DFT results

We ran r2SCAN+U, with HSE06's ε∞ on spinel zinc manganese oxide and found that its highest phonon frequency at Γ with the non-analytical term correction is 727 cm^-1.
When Mo4Gd4O11 [Pbam] is calculated with r2SCAN+U, with PBEsol+U's ε∞, the highest phonon frequency at Γ with the non-analytical term correction is 672 cm^-1 and the largest principal refractive index is 2.68.